Au<sub>3</sub>RbTe<sub>2</sub> (space group P-3m1) | WC (remark: doubtful: it relaxed to a cell whose proportions differ from the given one's by over 8%) | unit cell volume: 180.2 Å³ | number of atoms in the cell: 6
Mn7Pd6Ge5 (space group P-62m) | r2SCAN meta-GGA | cell volume (Z = 1): 278.1 Å³
HfN<sub>4</sub>Nb<sub>2</sub>Ta (space group Pmm2) | HSEsol+SOC | unit cell volume: 86.00 Å³ | number of formula units Z: 1
HfN<sub>3</sub>Zr<sub>2</sub> (space group P-3m1) | DFT-LDA | cell volume (Z = 1): 68.61 Å³ | volume per atom: 11.44 Å³
Cu<sub>2</sub>V (space group P6/mmm) | DFT (PBEsol) | volume of the unit cell: 35.36 Å³ | number of formula units Z: 1
AlF<sub>6</sub>Y (space group R-3m) | r2SCAN meta-GGA | cell volume V (hexagonal axes): 251.5 Å³ | number of atoms in the cell: 24
diamond cubic Si | vdW-DF2 | unit cell volume: 173.3 Å³ | number of atoms in the cell: 8
Ca<sub>4</sub>PbTe<sub>5</sub> (space group I4/mmm) | r2SCAN meta-GGA | unit cell volume: 661.3 Å³ | number of formula units Z: 2
GaAlTe3 (space group Cc) | r2SCAN+rVV10 | cell volume V (20 atoms): 628.6 Å³ | volume per atom: 31.43 Å³
Ni2BiTe (space group P-6m2) | r2SCAN+rVV10 | unit cell volume (Z = 1): 73.92 Å³
Cl<sub>8</sub>Ga<sub>3</sub>K (space group P2/c) | r2SCAN+rVV10 | unit cell volume (24 atoms): 648.5 Å³
NaAlP2Se3S3 (space group P1) | HSE06+D3 | unit cell volume (10 atoms): 228.8 Å³ | volume per atom: 22.88 Å³
In<sub>6</sub>N<sub>8</sub>SnZn (space group P-42m) | PET-OMat-S (machine-learned potential) | unit cell volume (16 atoms): 249.7 Å³ | volume per atom: 15.61 Å³
AgI<sub>6</sub>Na (space group P-1) | r2SCAN+SOC | cell volume V (Z = 1): 359.9 Å³ | volume per atom: 44.99 Å³
Hf2MoN3 (space group Immm) | DFT-LDA | conventional cell volume (12 atoms): 128.4 Å³ | volume per atom: 10.70 Å³
Pb<sub>4</sub>Se<sub>2</sub>SnTe<sub>3</sub> (space group R-3m) | PET-OMat-S (machine-learned potential) | unit-cell volume (hexagonal axes): 981.5 Å³ | number of atoms in the cell: 30
Bi3TiSbO9 (space group P21) | r2SCAN meta-GGA | unit-cell volume: 373.2 Å³ | number of formula units Z: 2
AuLuSi (space group P6<sub>3</sub>mc) | DFT (PBEsol) | unit-cell volume (Z = 2): 112.0 Å³
Rh<sub>2</sub>Sn<sub>4</sub>Zn (space group R-3m) | r2SCAN meta-GGA | cell volume V (hexagonal axes, Z = 3): 437.2 Å³
ZrTaC2 (space group P-6m2) | PET-OMat-S (machine-learned potential) | unit-cell volume (4 atoms): 48.12 Å³
BBi<sub>2</sub>Sc<sub>4</sub> (space group I4/mmm) | DFT (PBEsol) | cell volume (14 atoms): 310.6 Å³ | volume per atom: 22.19 Å³
LaPdPtScZn<sub>4</sub> (space group Amm2) | r2SCAN meta-GGA | unit cell volume (16 atoms): 293.6 Å³
CoPd2Ag (space group P-6m2) | r2SCAN meta-GGA | conventional cell volume (Z = 1): 58.76 Å³
CNZr<sub>2</sub> (space group P4/mmm) | PET-MAD-S 1.6 (machine-learned potential) | unit cell volume (Z = 1): 50.41 Å³ | volume per atom: 12.60 Å³